First-principles data

| Formula | Space group | Theory | Result |
|---|---|---|---|
| NaGd(NH2)4 | C2/c | DFT (r2SCAN) | size of the Gd NMR quadrupolar coupling CQ 199 MHz; highest ν_NQR(Gd) 114 MHz |
| tetragonal TiTaSn4 | I4/mcm, #140 | DFT (r2SCAN) | size of the Ta NMR quadrupolar coupling CQ 1051 MHz; highest ν_NQR(Ta) 225 MHz; electric field gradient Vzz at Sn -22.8 ×10²¹ V/m²; asymmetry parameter η of the Sn EFG tensor 0.41 |
| C8H13BaCoNO10 | P-1 | r2SCAN+U+rVV10 | size of the Co NMR quadrupolar coupling CQ 77.2 MHz; highest ν_NQR(Co) 16.5 MHz; electric field gradient Vzz at N -10.2 ×10²¹ V/m²; asymmetry parameter η of the N EFG tensor 0.03; size of the N NMR quadrupolar coupling CQ 5.06 MHz; highest ν_NQR(N) 3.83 MHz |
| KCrCl2F | P4/mmm | r2SCAN+U | size of the Cr NMR quadrupolar coupling CQ 24.4 MHz; highest ν_NQR(Cr) 12.2 MHz; electric field gradient Vzz at Cl 8.23 ×10²¹ V/m²; asymmetry parameter η of the Cl EFG tensor 0.35; size of the Cl NMR quadrupolar coupling CQ 16.3 MHz; highest ν_NQR(Cl) 8.29 MHz |
| ScCo6Ge4Si2 | P6/mmm | DFT (r2SCAN) | size of the Co NMR quadrupolar coupling CQ 20.2 MHz; highest ν_NQR(Co) 4.14 MHz; electric field gradient Vzz at Si -6.62 ×10²¹ V/m²; asymmetry parameter η of the Si EFG tensor 0.00 |
| orthorhombic ordered Mg0.5Zn0.5Te | Pmn2_1, #31 | r2SCAN+rVV10 | size of the Zn NMR quadrupolar coupling CQ 0.930 MHz; highest ν_NQR(Zn) 0.258 MHz |
| PbFCl-type GdOCl | - | DFT (r2SCAN) | size of the O NMR quadrupolar coupling CQ 0.142 MHz; highest ν_NQR(O) 0.043 MHz; electric field gradient Vzz at Cl -0.67 ×10²¹ V/m²; asymmetry parameter η of the Cl EFG tensor 0.00; size of the Cl NMR quadrupolar coupling CQ 1.33 MHz; highest ν_NQR(Cl) 0.665 MHz |
| LaZrSn | I4/mmm | DFT (r2SCAN) | size of the Zr NMR quadrupolar coupling CQ 9.12 MHz; highest ν_NQR(Zr) 2.72 MHz; electric field gradient Vzz at Sn -1.09 ×10²¹ V/m²; asymmetry parameter η of the Sn EFG tensor 0.00 |
| orthorhombic La2IrIn | Cmcm, #63 | DFT (r2SCAN) | size of the In NMR quadrupolar coupling CQ 295 MHz; highest ν_NQR(In) 49.0 MHz |
| tetragonal Cu2MgAlTe4 | I-42m, #121 | r2SCAN+rVV10 | size of the Mg NMR quadrupolar coupling CQ 0.457 MHz; highest ν_NQR(Mg) 0.137 MHz; electric field gradient Vzz at Al -0.38 ×10²¹ V/m²; asymmetry parameter η of the Al EFG tensor 0.00; size of the Al NMR quadrupolar coupling CQ 1.35 MHz; highest ν_NQR(Al) 0.404 MHz |
| trigonal Ta2CTeS | P3m1, #156 | r2SCAN+rVV10 | size of the S NMR quadrupolar coupling CQ 3.04 MHz; highest ν_NQR(S) 1.52 MHz |
| trigonal K6OTe2 | P-3m1, #164 | r2SCAN+rVV10 | size of the O NMR quadrupolar coupling CQ 2.02 MHz; highest ν_NQR(O) 0.606 MHz; electric field gradient Vzz at Te -1.59 ×10²¹ V/m²; asymmetry parameter η of the Te EFG tensor 0.00 |